Calculations on modified-fluorite RuO2 with rVV10 yield a conventional cell volume (12 atoms) of 118.6 Å³ and a volume per atom of 9.884 Å³. With GGA-PBEsol, we obtain for Al6 As1 P5 (Cm, monoclinic) a conventional cell volume (Z = 2) of 500.4 Å³. Calculations on La4 Sb2 Te1 (I-42d, tetragonal) with r²SCAN+rVV10 yield a conventional cell volume (Z = 4) of 897.4 Å³ and a volume per atom of 32.05 Å³. With LDA, we obtain for ZrNiSn half-Heusler a conventional cell volume (Z = 4) of 217.5 Å³.